Sr6Pt [Pnma]
functional: r2SCAN
total spin moment: 0.48 μB per formula unit

MgIr2CoC [P4/mmm]
functional: LDA+SOC
remark: another spin order may be lower
total spin moment: 0.50 μB per formula unit

MnFe7 [Fm-3m]
functional: PBEsol
remark: doubtful: a reported test of magnetic order or of stability may not show what is said of it
total spin moment: 1.48 μB per formula unit

Nb6Ni16Ge3As4 [R-3m]
functional: r2SCAN
total spin moment: 0.00 μB per formula unit

K2Zr2O5 [Pnna]
functional: r2SCAN+rVV10
total spin moment: 0.00 μB per formula unit

LaFe3B4O12 [R32]
functional: r2SCAN
remark: not the ground state
total spin moment: 15.0 μB per formula unit

Hf2TiN [Immm]
functional: r2SCAN
total spin moment: 0.00 μB per formula unit

RbBrCl2 [I4/mcm]
functional: r2SCAN
total spin moment: 0.00 μB per formula unit

CsPt4Sb2 [I4/mmm]
functional: r2SCAN+rVV10
total spin moment: 0.00 μB per formula unit

2H delafossite AgAlO2
functional: r2SCAN+rVV10
total spin moment: 0.00 μB per formula unit

ZrCoSn [F-43m]
functional: r2SCAN
total spin moment: 0.00 μB per formula unit

V3Pd22In7 [Cmmm]
functional: r2SCAN
remark: the magnetic order is undecided
total spin moment: 0.00 μB per formula unit

Fe4STe3 [P4mm]
functional: HSE06
remark: other calculations of this phase find no net moment
total spin moment: 7.44 μB per formula unit

La4NiN [Cmc21]
functional: r2SCAN
total spin moment: 0.77 μB per formula unit

InZr2SiN5 [P4/nmm]
functional: r2SCAN
total spin moment: 0.00 μB per formula unit

Sm2O2(CN2) [P-3m1]
functional: r2SCAN
remark: 4f moments left out
total spin moment: 0.00 μB per formula unit